According to SevenNet-l3i5 (machine-learned potential), In7Pd5 in I4mm has a bulk modulus of 87 GPa. At the r²SCAN level, CuGeAsSe in R3m shows a bulk modulus of 70 GPa. At the vdW-DF2 level, Sc3RhS6 in R-3 shows a bulk modulus of 64 GPa. At the r2SCAN+rVV10 level, nitronium nitrate (nitric anhydride) shows a bulk modulus of 27 GPa.